Ca3Co2O6 (R-3c)
functional: DFT-r2SCAN
formation energy from the elements: -2.37 eV atom⁻¹

SrMgAu5 (I-4m2)
functional: DFT-r2SCAN
interband part of Im ε(ω) at a photon energy of 0.5 eV: 68
interband part of Im ε(ω) at a photon energy of 0.75 eV: 35
interband part of Im ε(ω) at a photon energy of 1 eV: 32
interband part of Im ε(ω) at a photon energy of 1.25 eV: 34
interband part of Im ε(ω) at a photon energy of 1.5 eV: 28
interband part of Im ε(ω) at a photon energy of 2 eV: 18

(001)-oriented Bi2FeSbO8 surface (Cmmm), terminated by half a plane of FeO2 over Bi
functional: DFT-r2SCAN
workfunction: 5.79 eV

cubic FeV2O4
functional: r2SCAN0
remark: in the listed cell's axes, as a mean over any domains of the calculated Fddd structure
C11: 254 GPa
C12: 168 GPa
C13: 168 GPa
C33: 254 GPa
C44: 92.4 GPa
C66: 92.4 GPa

Zr2CH2 (P-3m1)
functional: optB86b-vdW
calculated energy gap: 0.00 eV

Ta3W4Mo (Pmm2)
functional: DFT-HSE06
N(E) within ~0.2 eV of E_F: 0.640 states/eV per atom

2D heterostructure PbO/WSi2N4
functional: r2SCAN+rVV10 with HSE06 band edges
ΔE_c (PbO relative to WSi2N4): 1.25 eV

MnAsS4 (C2/m), at 300 K
functional: r2SCAN+rVV10
remark: metallic, and in good metals electrons carry most of the heat; the lattice part leaves out scattering by electrons, so may be too high
lattice thermal conductivity along the a axis within a single 100 nm grain: 1.2 W/m·K
phonon thermal conductivity in the b direction inside one 100 nm grain: 13 W/m·K
intragrain lattice thermal conductivity along c for a grain size of 100 nm: 13 W/m·K

Na3SbS4 (I-43m)
functional: DFT-r2SCAN
formation energy from the elements: -0.94 eV atom⁻¹

CsRb3Lu4Hf4O16 (C2/m)
functional: DFT-r2SCAN
formation energy from the elements: -3.27 eV atom⁻¹

C16H32CuN14O6 (P-1)
functional: r2SCAN+rVV10
calculated direct gap E_g^dir: 2.41 eV

monoclinic HfO2 (P21/c), H_{i}–C_{O} complex
functional: DFT-r2SCAN
remark: C_O–H_i(+7) may not be converged; C_O–H_i(+5) may not be converged
ε(+5/+7) − E_v: 0.57 eV

CsSr2Nb3O10 (P4/mmm), holes
functional: HSE06+SOC
Seebeck coefficient at 900 K and a carrier concentration of 1e+18 cm⁻³: 829 μV/K
Seebeck coefficient at 900 K and a carrier concentration of 1e+19 cm⁻³: 631 μV/K
Seebeck coefficient at 900 K and a carrier concentration of 1e+20 cm⁻³: 432 μV/K
Seebeck coefficient at 900 K and a carrier concentration of 1e+21 cm⁻³: 231 μV/K

Ca2GeS3 (Immm), electrons as charge carriers
functional: r2SCAN+SOC
Seebeck coefficient at 600 K and a carrier concentration of 1e+18 cm⁻³: -600 μV/K
Seebeck coefficient at 600 K and a carrier concentration of 1e+19 cm⁻³: -402 μV/K
Seebeck coefficient at 600 K and a carrier concentration of 1e+20 cm⁻³: -209 μV/K
Seebeck coefficient at 600 K and a carrier concentration of 1e+21 cm⁻³: -70 μV/K

SrLa2ZrO6 (R3)
functional: DFT-r2SCAN
E(VB) − E(VB−1): 0.06 eV

CsRb2Au3Sb2 (R-3m)
functional: DFT-HSE06
photon energy at which the absorption coefficient reaches 10 μm⁻¹: 2.369 eV
spectral reflectance at 589 nm: 29.36 %
n at 589 nm: 3.364
optical extinction coefficient at a wavelength of 589 nm: 0.080
n at 193 nm: 1.188
optical extinction coefficient at a wavelength of 193 nm: 1.283